According to MACE-MPA-0 (machine-learned potential), Mg2CdZnO4 in #156 has a bulk modulus B_0 of 106 GPa.
At the DFT (r2SCAN) level, Fe3Te4 in #148 shows a bulk modulus B_0 of 35 GPa.
According to DFT (r2SCAN), Au2(Se2O5)(SeO3)2 in #15 has a bulk modulus B_0 of 27 GPa.
At the DFT (r2SCAN) level, YNbN2 in I41/amd shows a bulk modulus B_0 of 237 GPa.
According to r2SCAN+rVV10, BiGa2O3F3 in #157 has a bulk modulus B_0 of 80 GPa.
According to DFT (PBEsol), Rh4Co in #87 has a bulk modulus B_0 of 271 GPa.
According to r2SCAN+rVV10, C20H36N4O10 in #2 has a bulk modulus B_0 of 20 GPa.
At the DFT (PBEsol) level, Ta4Mo3Pt in #47 shows a bulk modulus B_0 of 252 GPa.
At the DFT (r2SCAN) level, LaTaO4 in #15 shows a bulk modulus B_0 of 137 GPa.
At the DFT (r2SCAN) level, Nb4GaSi in #124 shows a bulk modulus B_0 of 188 GPa.
At the DFT (r2SCAN) level, Li2NbO3 in #71 shows a bulk modulus B_0 of 149 GPa.
According to DFT (r2SCAN), TaPtSi in Pnma has a bulk modulus B_0 of 240 GPa.
According to DFT (PBEsol), Ta3Cr2MoCo3Pt3 in #2 has a bulk modulus B_0 of 255 GPa.
According to DFT (r2SCAN), YAgAl2 in R-3m has a bulk modulus B_0 of 91 GPa.
At the DFT (r2SCAN) level, Ca2Mg3CdNiS7 in #1 shows a bulk modulus B_0 of 74 GPa.
At the SOGGA level, Pb7SnS8 in #225 shows a bulk modulus B_0 of 61 GPa.
According to DFT (r2SCAN), Ta5NbW6 in #71 has a bulk modulus B_0 of 254 GPa.
According to DFT (r2SCAN), Li2CaBr4 in #65 has a bulk modulus B_0 of 20 GPa.
At the DFT (r2SCAN) level, NdPdTl in #189 shows a bulk modulus B_0 of 86 GPa.
According to r2SCAN+rVV10, NbTeSeI2 in P-1 has a bulk modulus B_0 of 23 GPa.
According to DFT (r2SCAN), YRuIrP2 in #119 has a bulk modulus B_0 of 191 GPa.
At the r2SCAN+rVV10 level, AgAlSnSe4 in #82 shows a bulk modulus B_0 of 34 GPa.
According to r2SCAN+rVV10, BSe in R-3m has a bulk modulus B_0 of 51 GPa.
According to rVV10, Hf2PtSe4Te2 in #156 has a bulk modulus B_0 of 35 GPa.